Calculated properties

formula, space group, method, result
TaNb5In2, "I4/mmm, #139", PBEsol, conventional cell volume 293.6 Å³; number of atoms in the cell 16
TaReS3Se, P3m1, LDA, volume of the unit cell (6 atoms) 107.0 Å³
YNbSe2Te2, P-6m2, rev-vdW-DF2, cell volume V 162.5 Å³; number of atoms in the cell 6
ScInW2N6, "Pm, #6", vdW-DF3-opt2, volume of the unit cell 141.3 Å³; number of atoms in the cell 10; volume per atom 14.13 Å³